{"compound": "Sr2Cu2Zn3", "space_group": "C2/m", "method": "r2SCAN", "shortest Cu–Zn bond length [Å]": 2.50, "shortest Sr–Cu bond length [Å]": 3.05}
{"compound": "monoclinic As4 Ni2 Sr3", "space_group": "C2/m", "method": "r2SCAN", "shortest Ni–As bond length [Å]": 2.25, "shortest Sr–Ni bond length [Å]": 3.14, "shortest Sr–As bond length [Å]": 3.16}
{"compound": "rhombohedral Co3 Cu1 Mg2", "space_group": "R-3m", "method": "r2SCAN", "shortest Co–Co distance [Å]": 2.38, "shortest Co–Cu bond length [Å]": 2.48, "shortest Mg–Cu bond length [Å]": 2.80}
{"compound": "tetragonal Al3 La12 Zn1", "space_group": "P4/mmm", "method": "r2SCAN", "shortest La–La distance [Å]": 3.48, "shortest La–Al bond length [Å]": 3.50, "shortest La–Zn bond length [Å]": 3.51}